* NbOBrCl (C2/c): r2SCAN unit cell volume 738.9 Å³, number of formula units Z 8
* TiNi2Al (Fm-3m): r2SCAN unit cell volume 199.9 Å³, number of formula units Z 4, volume per atom 12.49 Å³
* In$_2$Ga$_3$P$_2$As$_3$ (Imm2): LDA unit cell volume 464.5 Å³, number of formula units Z 2
* ZrPtPdZn (Imm2): HSE06 unit cell volume 131.5 Å³, number of formula units Z 2
* Ga2PAs (P3m1): PBEsol unit cell volume 85.29 Å³, number of formula units Z 1
* BiGaSe$_2$Te (R3m): PBE+D3(BJ) unit cell volume (hexagonal axes, 15 atoms) 390.3 Å³
* rock-salt MnO (Fm-3m): r2SCANh unit cell volume 86.08 Å³, number of atoms in the cell 8, volume per atom 10.76 Å³
* rock-salt HfN (Fm-3m): LDA unit cell volume (8 atoms) 89.20 Å³
* Fr2CsI3Cl6 (C2/m): PET-MAD-S 1.6 (machine-learned potential) unit cell volume 848.8 Å³, number of atoms in the cell 24, volume per atom 35.37 Å³
* CsIO3 (R3m): BLYP unit cell volume (hexagonal axes) 360.0 Å³, number of formula units Z 3
* K$_2$CdPb (Cmcm): r2SCAN unit cell volume (Z = 4) 620.0 Å³
* orthorhombic RbLi₂Bi (No. 59): PBEsol unit cell volume 242.3 Å³, number of atoms in the cell 8
* KNiAsCl$_6$ (P312): r2SCAN+U+rVV10 unit cell volume 237.6 Å³, number of formula units Z 1
* ilmenite NaSbO3 (R-3): HSE06 unit cell volume (hexagonal axes) 391.8 Å³, number of atoms in the cell 30
* CrNi$_5$ (Cmmm): HSE06 (remark: doubtful) unit cell volume (Z = 2) 141.4 Å³
* B2 RhAl (Pm-3m): MACE-MPA-0 (a learned potential that was trained on PBE), at its own relaxed structure and not DFT's unit cell volume 27.02 Å³, number of atoms in the cell 2
* RbTlPu2Cl8 (P2/m): r2SCAN+rVV10 unit cell volume (12 atoms) 397.7 Å³, volume per atom 33.14 Å³
* SrCaBr4 (P2/c): optB88-vdW unit cell volume 415.8 Å³, number of formula units Z 2
* Hf$_2$O (P-31m): PBEsol unit cell volume 134.7 Å³, number of atoms in the cell 9, volume per atom 14.97 Å³
* Ca$_2$AsF (Pmmn): r2SCAN unit cell volume 178.2 Å³, number of atoms in the cell 8
* Cd2MgZn7Te10 (Pm): SevenNet-l3i5 (machine-learned potential) unit cell volume 627.4 Å³, number of formula units Z 1
* WNi12Ga3 (P4/mmm): r2SCAN unit cell volume 179.2 Å³, number of atoms in the cell 16
* Ga$_2$Al$_2$P$_3$As (Pmm2): PET-OMat-S (machine-learned potential) unit cell volume (8 atoms) 172.2 Å³
* Lu(NH$_3$)I$_3$ (Pm): r2SCAN+D3 unit cell volume (8 atoms) 208.2 Å³